{"compound": "HfV3Co4Si4", "space_group": "Pm, no. 6", "method": "SevenNet-0 (machine-learned potential)", "conventional cell volume [Å³]": 152.3, "number of formula units Z": 1}
{"compound": "TaRuFe4", "space_group": "F-43m", "method": "DFT-r2SCAN", "conventional cell volume [Å³]": 313.0, "number of atoms in the cell": 24, "volume per atom [Å³]": 13.04}
{"compound": "Zn3HgSe2Te2", "space_group": "Amm2", "method": "DFT-r2SCAN", "conventional cell volume [Å³]": 435.4, "number of formula units Z": 2}
{"compound": "LiBaO", "space_group": "P4/nmm", "method": "DFT-r2SCAN", "conventional cell volume (Z = 4) [Å³]": 259.2}
{"compound": "ordered NaAgTe0.5Se0.5", "space_group": "P4mm, no. 99", "method": "DFT-PBEsol", "conventional cell volume [Å³]": 138.0, "number of atoms in the cell": 6, "volume per atom [Å³]": 23.00}
{"compound": "rhombohedral NiF3", "space_group": "R-3c", "method": "DFT-r2SCAN", "conventional cell volume (hexagonal axes, 24 atoms) [Å³]": 255.4, "volume per atom [Å³]": 10.64}
{"compound": "K2Ag", "space_group": "P6/mmm, no. 191", "method": "r2SCAN+SOC", "conventional cell volume [Å³]": 113.6, "number of atoms in the cell": 3}
{"compound": "SrFe5P3", "space_group": "Cmcm, no. 63", "method": "DFT-r2SCAN", "conventional cell volume (36 atoms) [Å³]": 523.1}
{"compound": "Y4TiN5", "space_group": "Immm, no. 71", "method": "DFT-r2SCAN", "conventional cell volume [Å³]": 270.2, "number of atoms in the cell": 20, "volume per atom [Å³]": 13.51}
{"compound": "ordered PbGe0.75Sn0.25", "space_group": "Cmm2, no. 35", "method": "MACE-MPA-0 (machine-learned potential)", "remark": "doubtful: it relaxed to a cell whose proportions differ from the given one's by over 8%", "conventional cell volume (16 atoms) [Å³]": 544.2}
{"compound": "NbVS5", "space_group": "Pmn21, no. 31", "method": "DFT-r2SCAN", "remark": "doubtful: it relaxed to a cell whose proportions differ from the given one's by over 8%", "conventional cell volume [Å³]": 384.2, "number of formula units Z": 2}
{"compound": "Ba6Lu3Cu4InO10Se4", "space_group": "Cm", "method": "DFT-r2SCAN", "conventional cell volume (56 atoms) [Å³]": 1022, "volume per atom [Å³]": 18.25}